Calculated properties

LiPdIn2 in Fm-3m | r2SCAN+rVV10 | magnetic moment: 0.00 μB/formula unit
Yb2Eu2Bi2O in I4/mmm | PBEsol (remark: 4f moments left out; another spin order may be lower) | magnetic moment: 13.98 μB/formula unit